Calculated properties

We ran r2SCAN on La2MgCu3Zn4 (space group P-4m2, No. 115) and found that its ρλ figure of merit along the worst transport axis is 15.1 ×10⁻¹⁶ Ω m².

We ran r2SCAN on Hf2PdCu3 (space group P4mm, No. 99) and found that its ρλ figure of merit along the worst transport axis is 73.5 ×10⁻¹⁶ Ω m² and its transport spin polarization Pt is -21 %.

When La2Cu3GaGe4 (space group P-4m2, No. 115) is calculated with r2SCAN, the ρλ figure of merit along the worst transport axis is 80.5 ×10⁻¹⁶ Ω m².

When Na3Pt9B5 (space group Cmcm, No. 63) is calculated with r2SCAN, the ρλ figure of merit along the worst transport axis is 75.5 ×10⁻¹⁶ Ω m².

When Ti2Ir3Al2 (space group R-3m) is calculated with r2SCAN, the ρλ figure of merit along the worst transport axis is 20.1 ×10⁻¹⁶ Ω m².

We ran r2SCAN on Mg3InGa12 (space group P4/mmm) and found that its ρλ figure of merit along the worst transport axis is 10.9 ×10⁻¹⁶ Ω m².

When Pd4Cu3Al (space group I4/mmm, No. 139) is calculated with r2SCAN, the ρλ figure of merit along the worst transport axis is 16.1 ×10⁻¹⁶ Ω m².

We ran r2SCAN on Fe2CoZnN (space group P4/mmm, No. 123) and found that its ρλ figure of merit along the worst transport axis is 19.5 ×10⁻¹⁶ Ω m² and its transport spin polarization Pt is 16 %.